Ca₂Co₂O₅ (P2/c, monoclinic) | r2SCAN+U | nearest neighbours (Co–O) 1.80 Å | nearest neighbours (Ca–O) 2.30 Å
EuPSe₃ (P2₁/c, monoclinic) | r2SCAN+rVV10 | nearest neighbours (P–Se) 2.19 Å | nearest neighbours (Eu–Se) 3.11 Å
rutile GeO2 (P42/mnm), Ga on Ge's site next to a vacancy of O | HSE06 (remark: shallow levels aren't counted) | highest stable charge 1 e | lowest stable charge -1 e
amorphous B44H30Si26 at 1.751 g/cm³ | r2SCAN with HSE06's shift (remark: a learned potential made the glass; this method failed a lab check: refractive index) | refractive index at 633 nm 2.624
Na₂HgO₂ (I4/mmm, tetragonal), point defect C(O), growth conditions most conducive to defect formation | r2SCAN with HSE06 band edges | formation energy with Fermi level at valence band top (charge +2) 4.63 eV | formation energy with Fermi level at valence band top (charge +1) 4.91 eV | formation energy with Fermi level at valence band top (charge 0) 6.28 eV | formation energy with Fermi level at valence band top (charge -1) 9.32 eV
Au2SnMoS6 (Pm) | r2SCAN+rVV10 | density 6.13 g/cm³ | energy above competing phases 104 meV/atom | cohesive energy 3.94 eV/atom
GaN, Snᵢ diffusion, 2+ charge state | HSE06 | migration barrier (within the (0 0 1) plane) 1.34 eV
ordered CuInSe₁.₅S₀.₅ (C2, monoclinic) | r2SCAN+SOC (remark: The undoped crystal's own electrons and holes change the coefficient by 10 μV/K or more up to 10¹⁸ per cm³ at 300 K, up to 10¹⁹ at 600 K and up to 10²⁰ at 900 K, and the second set's often at heavier doping and lower temperature too. Those values, of which some even have their sign reversed, hang on the gap, and on giving electrons and holes the same relaxation time. r2SCAN usually makes a gap too narrow. HSE06 gives these bands a gap of 0.85 eV) | undoped Seebeck coefficient (third, 300 K) -177 μV/K | undoped Seebeck coefficient (third, 600 K) -93 μV/K | undoped Seebeck coefficient (third, 900 K) -67 μV/K
Ba₂MnV₂O₈(OH) (P2₁/m, monoclinic) | r2SCAN+U | energy above hull 0.0 meV/atom | density 4.66 g/cm³
Y₈Pd₂Cu (C2/m, monoclinic) | r2SCAN | net magnetic moment 0.04 μB/atom
Lu₅Sn₃ (P6₃/mcm, hexagonal) | PET-MAD (a learned potential that was trained on r2SCAN), at its own relaxed structure and not DFT's | formation energy -0.74 eV/atom
MgSiAsP (I2₁2₁2₁, orthorhombic), (1,1) superlattice | SCAN+rVV10 | hole mass (harmonic mean over directions) 0.317 m_e